First-principles data

With r²SCAN+rVV10, we obtain for Sr3SbN (P63/mmc) a unit-cell volume of 281.9 Å³ and a number of formula units Z of 2.